Calculated properties

CrNa3S4 in I-43m, #217 was studied in r²SCAN, where its unit-cell volume (16 atoms) equals 339.2 Å³.